{"compound": "Mo2N (dimolybdenum nitride)", "space_group": "I4_1/amd, #141", "system": "(105) facet", "method": "r²SCAN", "WF [eV]": 3.83, "measured": "Mo2N (phase not stated): work function = 5.33 eV"}
{"compound": "BiScSe3", "space_group": "R3m, #160", "method": "r2SCAN+rVV10", "effective mass of holes in the a–b plane [m_e]": 0.97, "hole mass parallel to the c-axis [m_e]": 0.37}
{"compound": "Fr2NaInCl6", "space_group": "Fm-3m", "method": "r2SCAN+rVV10", "E above hull [meV atom⁻¹]": 0.0, "ρ [g/cc]": 4.52, "energy of formation including the spin-orbit interaction [eV atom⁻¹]": -2.023}
{"compound": "C4H16I4N2O2Sn", "space_group": "P21/c", "method": "r2SCAN+rVV10", "mean Bader effective charge Q_B of N [e]": -1.12, "mean Bader effective charge Q_B of H [e]": 0.28, "mean Bader effective charge Q_B of Sn [e]": 0.97, "mean Bader effective charge Q_B of C [e]": 0.39, "mean Bader effective charge Q_B of O [e]": -1.17, "mean Bader effective charge Q_B of I [e]": -0.61}
{"compound": "SrCu2Ag3", "space_group": "P6/mmm, #191", "method": "r²SCAN", "remark": "metallic, and in good metals electrons carry most of the heat", "K/G": 2.70, "P-wave velocity V_P [km/s]": 3.91, "shear wave velocity [km/s]": 1.95, "Debye velocity [km/s]": 2.18, "θ_D [K]": 242, "lower limit of lattice thermal conductivity [W/m-K]": 0.60}
{"compound": "RuPSe", "space_group": "P21/c", "system": "(001) surface, ending in P over Se", "method": "r²SCAN", "isotropic surface stress f (tensile positive) [N/m]": -1.5}
{"compound": "CuV2O6 (copper metavanadate)", "space_group": "P-1, #2", "method": "r2SCAN+U", "remark": "the magnetic order is undecided", "magnetization M [Bohr magnetons per atom]": 0.00}
{"compound": "RbNa2BiI6", "space_group": "R3, #146", "method": "r2SCAN+rVV10", "centroid of the occupied I 5p PDOS (E_VBM = 0) [eV]": -0.96}
{"compound": "ScNiRhSi3", "space_group": "I4/mmm", "method": "r²SCAN", "mean atomic volume [A^3/atom]": 14.8}
{"compound": "InGaZnO4", "space_group": "P2/m", "system": "vacancy of Zn next to interstitial H, an ordered alloy", "method": "HSE", "remark": "the host may rearrange around v_Zn–H_i(+2); a lower state of v_Zn–H_i(+2) may be missing; the host may rearrange around v_Zn–H_i(+1)", "(+2/+1) level relative to the valence band maximum [eV]": 0.28, "(+2/+1) level's depth below the conduction band minimum [eV]": 2.70}
{"compound": "columbite-type magnesium metavanadate", "system": "hole transport", "method": "r2SCAN+SOC", "thermopower at 900 K for a doping level of 1e+18 cm⁻³ [uV/K]": 806, "thermopower at 900 K for a doping level of 1e+19 cm⁻³ [uV/K]": 608, "thermopower at 900 K for a doping level of 1e+20 cm⁻³ [uV/K]": 410, "thermopower at 900 K for a doping level of 1e+21 cm⁻³ [uV/K]": 216}
{"compound": "Fddd TiSi2(010) on Pmn21 Te2SO7(010)", "method": "r2SCAN+rVV10", "remark": "this method failed a lab check: work of separation", "work of separation per unit area [J/m^2]": 0.57}
{"compound": "Ag3NbSe2S2", "space_group": "Cmm2", "system": "(110) surface, ending in half a plane of Ag over Se", "method": "r2SCAN+rVV10", "surface energy [J/m^2]": 0.43}
{"compound": "film of a-La2Si2O7 on 1L WSe2", "method": "dielectric-dependent PBE0", "remark": "a learned potential made the glass; this method failed its lab check", "calculated insulator bandgap E_g [eV]": 6.751}
{"compound": "Cd2Hg3Te5", "space_group": "R3m, #160", "system": "-3% biaxial strain parallel to (0001), zero out-of-plane strain", "method": "SevenNet-l3i5 (machine-learned potential)", "lowest optical-branch frequency at the BZ center (negative for an imaginary mode) [cm⁻¹]": 15.19}
{"compound": "NaPtRhO4", "space_group": "Pnma, #62", "method": "r²SCAN", "modulus of rigidity (G) [GPa]": 75, "Young's modulus (Y) [GPa]": 195}